Calculated properties

r²SCAN run on orthorhombic BaBi2Nb2O9 (Cmc21), at 300 K finished: C_V = 2.32 MJ/(m³ K), force from third-order IFCs as % of that from second-order IFCs at classical thermal displacements = 15
WC run on tetragonal Ti4CrGa3 (I4/mmm) finished: electronic density of states near the Fermi level (within about 0.4 eV) = 0.820 states/eV per atom
r²SCAN run on tetragonal MgTiZn6 (P4/mmm) finished: average atomic basin volume of magnesium from Bader analysis = 5.7 Å3, average atomic basin volume of titanium from Bader analysis = 11.3 Å3, average atomic basin volume of zinc from Bader analysis = 17.3 Å3
GGA-PBEsol run on tetragonal TaNi (P4/nmm) finished: lowest Γ-point phonon frequency excluding acoustic modes (imaginary reported as negative) = 141.0 cm^-1, phonon-limited in-plane resistivity ρ_ab at 300 K = 13.10 μΩ-cm, c-axis electron-phonon resistivity at 300 K = 19.46 μΩ-cm, electron-phonon coupling parameter = 0.323, electron mean free path λ (300 K) = 8.212 nm